| compound | space group | functional | remark | result |
|---|---|---|---|---|
| calcium chromium niobium oxide (Ca$_{2}$CrNbO$_{6}$) | I4/m | r²SCAN+U | has imaginary modes; without LO-TO splitting | highest-frequency Γ mode without LO–TO splitting 840 cm^-1 |
| calcium palladium indium germanide (Ca$_{3}$PdIn$_{3}$Ge$_{2}$) | P-62m | PET-OMat-S (machine-learned potential) | - | formation enthalpy -0.6 eV per atom |
| Ga$_{6}$TeSe$_{2}$S$_{3}$ | P3m1 | BEEF-vdW | - | cell volume per atom 26 A^3/atom |
| Pm-3m SrTiO$_{3}$(100)/Pa-3 FeS$_{2}$(100) stack | - | r²SCAN+rVV10 | - | ideal work of separation 0.891 J/m²; closest atomic contact across the interface 2.60 Å; interface dipole 0.613 eV |